DFT results

compound	space group	functional	result
tetragonal Al₅Co	No. 123	LDA	conventional cell volume 85.73 Å³; number of formula units Z 1; volume per atom 14.29 Å³
tetragonal BBeGaO₄	No. 82	r2SCAN	conventional cell volume (Z = 2) 122.5 Å³
orthorhombic GaOY₃	No. 63	r2SCAN	conventional cell volume 421.8 Å³; number of formula units Z 4
monoclinic Al₂AsIn₂PSb₂	No. 8	MACE-MPA-0 (machine-learned potential)	conventional cell volume 455.9 Å³; number of formula units Z 2; volume per atom 28.50 Å³
Hf2GeAs3	P-4m2	r2SCAN	conventional cell volume 111.5 Å³; number of atoms in the cell 6
rhombohedral B₆TaW₂	No. 166	r2SCAN	conventional cell volume (hexagonal axes) 240.3 Å³; number of atoms in the cell 27
V	Pmma	r2SCAN	conventional cell volume 53.52 Å³; number of atoms in the cell 4; volume per atom 13.38 Å³
LaY2Pd	P4/mmm	r2SCAN	conventional cell volume 112.6 Å³; number of atoms in the cell 4; volume per atom 28.15 Å³